In$_{2}$AlBAs$_{4}$ in Pmm2 by LDA → cell volume V (8 atoms) 176.0 Å³
Cd$_{3}$Zn$_{3}$S$_{4}$Se$_{2}$ in P3m1 by HSE06 → cell volume V 285.3 Å³, number of atoms in the cell 12
Nb$_{4}$CN$_{3}$ in P3m1 by PBEsol → cell volume V 84.96 Å³, number of atoms in the cell 8
LaFeGe$_{3}$ in I4mm by r²SCAN → cell volume V (10 atoms) 187.8 Å³
Hf$_{2}$Mo in C2/m by HSE06 → cell volume V (Z = 4) 238.2 Å³
MnCl2 in Cm by PBE → cell volume V (Z = 8) 582.5 Å³
MgPd$_{2}$Al$_{2}$ in P$\bar{1}$ by SOGGA → cell volume V 78.68 Å³, number of atoms in the cell 5, volume per atom 15.74 Å³
WCrSe$_{6}$ in P4/nmm by PBEsol → cell volume V 492.9 Å³, number of atoms in the cell 16, volume per atom 30.81 Å³
AuGaSe$_{2}$ in P4$_{2}$/m by PET-OMAD-S (machine-learned potential) → cell volume V 230.4 Å³, number of atoms in the cell 8, volume per atom 28.80 Å³
Mg$_{4}$Sn$_{3}$S$_{7}$ in Imm2 by r²SCAN+D3(BJ)-ATM → cell volume V (Z = 2) 578.4 Å³, volume per atom 20.66 Å³
Mn$_{7}$Ru in Im$\bar{3}$m by r²SCAN (remark: doubtful) → cell volume V (Z = 2) 240.3 Å³
SrZn$_{2}$AlSi in Imm2 by HSE06 → cell volume V 199.1 Å³, number of atoms in the cell 10
half-Heusler ScAuSn in F$\bar{4}$3m by PBEsol → cell volume V 264.6 Å³, number of atoms in the cell 12
Ag3NbS2TeSe in Cm by SevenNet-0 (machine-learned potential) → cell volume V (16 atoms) 479.1 Å³
Cs4KLiFe2F12 in R-3m by r²SCAN+U → cell volume V (hexagonal axes, 60 atoms) 1076 Å³, volume per atom 17.93 Å³
nickel selenide in P6$_{3}$mc by PBEsol → cell volume V 71.55 Å³, number of atoms in the cell 4
W$_{3}$CP$_{2}$ in R32 by PET-OMat-S (machine-learned potential) → cell volume V (hexagonal axes) 239.6 Å³, number of atoms in the cell 18
Ga6AlN7 in C2/m by PBE → cell volume V 267.2 Å³, number of atoms in the cell 28
Sr$_{2}$PdAl$_{3}$ in P$\bar{6}$m2 by vdW-DF3-opt1 → cell volume V (Z = 1) 153.8 Å³, volume per atom 25.63 Å³
TaNbSe2Cl2 in P3m1 by optB86b-vdW → cell volume V 123.9 Å³, number of formula units Z 1
Zn$_{2}$Fe$_{3}$RhO$_{8}$ in R$\bar{3}$m by r²SCAN+U → cell volume V (hexagonal axes, 42 atoms) 454.0 Å³, volume per atom 10.81 Å³
CdZn3S2Te2 in P3m1 by optB86b-vdW → cell volume V (8 atoms) 204.0 Å³
TiGaSn in P4/mmm by r²SCAN → cell volume V 1580 Å³, number of formula units Z 26, volume per atom 20.26 Å³
CTeO$_{5}$ in P$\bar{1}$ by r²SCAN+rVV10 → cell volume V (70 atoms) 879.2 Å³
wurtzite gallium arsenide by PET-OMat-S (machine-learned potential) → cell volume V 95.25 Å³, number of formula units Z 2, volume per atom 23.81 Å³
chromium diarsenide in C2/m by OFR2 → cell volume V (12 atoms) 179.4 Å³, volume per atom 14.95 Å³
TaMoCo$_{6}$ in P$\bar{6}$m2 by PBEsol → cell volume V 90.40 Å³, number of formula units Z 1
KLiBe$_{2}$As$_{2}$ in P$\bar{3}$m1 by MS0 → cell volume V 112.6 Å³, number of formula units Z 1, volume per atom 18.76 Å³
HfGeTe$_{4}$ in Cmc2$_{1}$ by PET-OMAD-S+D3(BJ) (machine-learned potential) → cell volume V (Z = 4) 627.8 Å³
ZrPdSn in P6$_{3}$/mmc by PBEsol → cell volume V 112.7 Å³, number of atoms in the cell 6
MgZnIn$_{2}$ in R$\bar{3}$m by PET-MAD-S 1.6 (machine-learned potential) → cell volume V (hexagonal axes) 259.6 Å³, number of formula units Z 3
ordered Cs$_{0.5}$Na$_{0.5}$YSe$_{2}$ in P$\bar{6}$m2 by PET-OMAD-S (machine-learned potential) → cell volume V (8 atoms) 225.1 Å³